First-principles data

r2SCAN gives ScNbC2 [R-3m] a resistivity from phonons at 300 K (in the basal plane) of 26.04 μΩ cm, a resistivity from phonons at 300 K (along c) of 25.85 μΩ cm, an electron-phonon coupling constant λ of 0.297 and an electrons' mean free path at 300 K of 11.58 nm.
r2SCAN predicts that BaLu2As2 [I4/mmm, tetragonal] (on the lattice of BaSc2As2) has a resistivity from phonons at 300 K (in the basal plane) of 71.85 μΩ cm, a resistivity from phonons at 300 K (along c) of 66.48 μΩ cm, an electron-phonon coupling constant λ of 0.556 and an electrons' mean free path at 300 K of 2.834 nm.